* AsCoNi (P-62m): DFT-HSE06 calculated band gap 0.00 eV
* CuPd3S (P2_1): DFT-r2SCAN colour CIELAB (L*) 81, colour CIELAB (a*) -1, colour CIELAB (b*) 6, colour CIELAB (C*) 6
* C7H2Ag2O6 (C2/c): r²SCAN + spin-orbit coupling undoped conductivity over relaxation time (best conducting, 900 K) 0.00011 ×10¹⁸ per Ω m s, undoped conductivity over relaxation time (second, 900 K) 4.8e-05 ×10¹⁸ per Ω m s, undoped conductivity over relaxation time (third, 900 K) 3e-05 ×10¹⁸ per Ω m s
* BBa2ClO3 (P-3m1): DFT-r2SCAN energy above hull 0.0 meV/atom, cohesive energy 5.92 eV/atom, density 4.37 g/cm³
* PON (Cc): DFT-r2SCAN electron mass (at 15° from a) 0.66 m_e, electron mass (along b) 0.77 m_e, electron mass (at 15° from the normal to the ab plane) 1.5 m_e
* CuSe2(010)/Cu2HgGeS4(110): r²SCAN+rVV10 with HSE06 band edges (remark: this method failed a lab check: a barrier's change between two metals on one substrate) electron barrier 0.23 eV, hole barrier 0.85 eV
* Y2VO4(AsO4) (I-4m2): DFT-r2SCAN energy above hull 0.0 meV/atom, cohesive energy 6.17 eV/atom, density 4.52 g/cm³
* GaIrNiZn (F-43m): DFT-r2SCAN nearest neighbours (Ir–Zn) 2.56 Å, nearest neighbours (Ni–Ga) 2.56 Å, nearest neighbours (Ni–Zn) 2.56 Å
* AlFeMnRu (F-43m): DFT-r2SCAN volume 12.9 Å³ per atom
* AuLaPdTi2 (I4mm): DFT-r2SCAN lowest optical phonon at the zone centre (negative if imaginary) 94.17 cm⁻¹
* Co3Ga2Nb4Ni3 (Pm): AM05 (remark: doubtful: it includes the strain energy of another functional's geometry) formation energy -0.33 eV per atom
* InPd7Si2 (I4/mmm): DFT-r2SCAN plasma frequency 4.79 eV, rms Fermi velocity 6.69 ×10⁵ m/s, resistivity times mean free path 15.5 ×10⁻¹⁶ Ω m², lowest plasma frequency 4.62 eV, highest plasma frequency 5.12 eV, resistivity times mean free path along best axis 13.2 ×10⁻¹⁶ Ω m²
* O13P4Pb3 (P-1): DFT-r2SCAN electrons per atom (filled shells, Pb 6s) 1.9, band centre from the valence band top (filled shells, Pb 6s) -4.80 eV, electrons per atom (filled shells, Pb 6p) 0.8, band centre from the valence band top (filled shells, Pb 6p) -3.72 eV, electrons per atom (filled shells, P 3p) 1.1, band centre from the valence band top (filled shells, P 3p) -5.76 eV
* GeSb2Te4 (R3m), Ge on Sb's site, site 3a at 0 0 0.57: DFT-HSE06 transition level above valence band (0/-1) 0.00 eV, transition level below conduction band (0/-1) 0.40 eV
* Mo2Nb3TaTi (R-3m), 2/2 superlattice: HISS volume 16.9 Å³ per atom
* Bi2FeO6Zn (P4mm): r²SCAN+U volume 12.9 Å³ per atom
* GdSi/Si(001) contact, with As segregated at the interface: r²SCAN with HSE06 band edges (remark: this method failed its lab check; 4f levels left out) electron barrier 0.30 eV, hole barrier 0.81 eV
* FePdSe (P4/nmm), gap: HSE06, wavelength: 193, period: 100, width: 30, height: 150: Meep, on r²SCAN wire-grid extinction ratio at 193 nm 20.1 dB, wire-grid transmittance at 193 nm 28 %
* C14H28N2O4 (P-1): r²SCAN+rVV10 shifted to the HSE06 gap refractive index at 589 nm (at 28° from c) 1.53, refractive index at 589 nm (at 14° from a) 1.64, refractive index at 589 nm (at 35° from b) 1.94
* cubic perovskite BaNpO3: DFT-r2SCAN energy above hull 44 meV/atom, cohesive energy 6.37 eV/atom, density 8.05 g/cm³, formation energy with spin-orbit coupling -3.393 eV/atom
* CdHg2Te4Zn (P-4m2), +2% equibiaxial strain in (110), other strain components zero: GAM energy relative to the unstrained cell 4.447 meV/atom, mean in-plane stress, positive in tension 1.132 GPa
* FeIrRuV (Pmmm), 193Ir Mössbauer parameters: DFT-r2SCAN isomer shift against Ir metal (Ir) 1.29 mm/s
* Mo2NiPt (Pmmn): DFT-r2SCAN quadrupole coupling size (Ni) 2.14 MHz, highest NQR line (Ni) 1.08 MHz
* Y4PdSn3 (Pmm2): DFT-r2SCAN states at the Fermi level per eV per atom of its element (Y 4d) 0.78, states at the Fermi level per eV per atom of its element (Pd 4d) 0.14, states at the Fermi level per eV per atom of its element (Sn 5s) 0.011, states at the Fermi level per eV per atom of its element (Sn 5p) 0.39
* Ba2CrS6Ta (R-3m): DFT-r2SCAN hole mass (in the ab plane) 0.59 m_e, hole mass (along c) 1.2 m_e
* CMo2Si2Th (P4/mmm): DFT-r2SCAN field gradient Vzz (Th) -41.4 ×10²¹ V/m², field gradient's asymmetry (Th) 0.00, quadrupole coupling size (Th) 3114 MHz, highest NQR line (Th) 934 MHz, field gradient Vzz (Mo) 14.3 ×10²¹ V/m², field gradient's asymmetry (Mo) 0.86
* Ag6BiF12 (P-1), (0 0 1) surface plane, top layer Ag, then F and AgF, from the bulk band edges: DFT-r2SCAN surface electron affinity 6.34 eV
* CaGaIr2La (Imm2): DFT-r2SCAN plasma frequency 3.68 eV, rms Fermi velocity 4.35 ×10⁵ m/s, resistivity times mean free path 17.2 ×10⁻¹⁶ Ω m², lowest plasma frequency 2.47 eV, highest plasma frequency 5.15 eV, resistivity times mean free path along best axis 9.37 ×10⁻¹⁶ Ω m²
* AgAl8Pt3Ru4 (I4/mmm): PET-OMat-S (machine-learned potential) volume 14.1 Å³ per atom
* Y2Fe2Ga2C (C2/m): DFT-r2SCAN density 6.21 g/cm³
* Ag2BeSnSe4 (I-4), Al on Sn's site: DFT-HSE06 transition level above valence band (0/-1) 0.06 eV, transition level below conduction band (0/-1) 1.37 eV
* CsGeP (P6_3mc): r²SCAN + spin-orbit coupling valence spin splitting 24 meV, conduction spin splitting 0.00 meV